Computed values

Cs6Te2ClF (Fm-3m, No. 225) was studied in r2SCAN+rVV10, where its net magnetic moment equals 0.00 μB per formula unit.
Within PBEsol+SOC, TiMn2Mg (P4/mmm, No. 123) (remark: doubtful; another spin order may be lower) is found to have a net magnetic moment of 3.7 μB per formula unit.
Within r2SCAN+rVV10, PbZrS3 (Pnma, No. 62) is found to have a net magnetic moment of 0.00 μB per formula unit.
Tm2Te4O11 (C2/c, No. 15) was studied in r2SCANh (remark: 4f moments left out), where its net magnetic moment equals 0.00 μB per formula unit.
Within WC, Ti3Co3Si2Ge (P-6, No. 174) is found to have a net magnetic moment of 0.14 μB per formula unit.
Within LDA, PtCo3 (Imm2, No. 44) is found to have a net magnetic moment of 5.24 μB per formula unit.
Within r2SCAN, CaCu15ZnGa15Te32 (P1) is found to have a net magnetic moment of 0.00 μB per formula unit.
FeI2 (P-3m1, No. 164) was studied in PBE, where its net magnetic moment equals 0.00 μB per formula unit.
Within r2SCAN, ThTaN3 (Pnma, No. 62) is found to have a net magnetic moment of 0.00 μB per formula unit.
CrS2 (Pa-3) was studied in HISS, where its net magnetic moment equals 2.00 μB per formula unit.
Within LDA, Mn3Co3Ni2 (Immm) (remark: another spin order may be lower) is found to have a net magnetic moment of 11.79 μB per formula unit.
Mn2Hg2STe3 (R3m, No. 160) was studied in HSE06 (remark: another spin order may be lower), where its net magnetic moment equals 9.97 μB per formula unit.